Simulation summary

Q: What does MS1 give for β-Sn in #141?
A: The unit-cell volume is 108.1 Å³ and the number of atoms in the cell is 4.

Q: What does r2SCAN+D3(BJ) give for tetragonal BiBaO2I in #107?
A: The unit-cell volume is 242.0 Å³ and the number of formula units Z is 2.

Task: estimate the r2SCAN+D3 result for antifluorite K2O in Fm-3m.
Answer: unit-cell volume 251.4 Å³ and number of atoms in the cell 12

Q: What does GGA-PBE give for orthorhombic GaInAsSb in #25?
A: The unit-cell volume is 119.4 Å³, the number of atoms in the cell is 4 and the volume per atom is 29.85 Å³.

Task: estimate the r²SCAN result for monoclinic Cu3GeO4 in #12.
Answer: unit-cell volume 179.4 Å³ and number of formula units Z 2

Q: What does GGA-PBEsol give for LaSi in Cmcm?
A: The unit-cell volume is 197.8 Å³ and the number of formula units Z is 4.

Q: What does r2SCAN+rVV10 give for triclinic OsPdS3 in #2?
A: The unit-cell volume is 1338 Å³ and the number of formula units Z is 16.

Task: estimate the r²SCAN result for InTaF6 in R-3.
Answer: unit-cell volume (hexagonal axes) 390.2 Å³ and number of atoms in the cell 24

Q: What does PET-MAD-S 1.6 (machine-learned potential) give for rhombohedral ZnPb3Se2Te2 in #160?
A: The unit-cell volume (hexagonal axes, Z = 3) is 732.2 Å³.

Task: estimate the GGA-PBEsol result for vacancy-ordered double perovskite Rb2SeBr6 in Fm-3m.
Answer: unit-cell volume 1149 Å³ and number of atoms in the cell 36

Task: estimate the PET-MAD-S 1.6+D3(BJ) (machine-learned potential) result for spinel TiS2.
Answer: unit-cell volume 913.9 Å³ and number of formula units Z 16

Task: estimate the r²SCAN result for cubic AlMnAu2 in #225.
Answer: unit-cell volume 257.9 Å³, number of formula units Z 4 and volume per atom 16.12 Å³